At the HSE06+D3 level, Bi2MnTe4 in R-3m (remark: D3 may have made this false) shows a unit-cell volume (hexagonal axes) of 626.6 Å³ and a number of formula units Z of 3.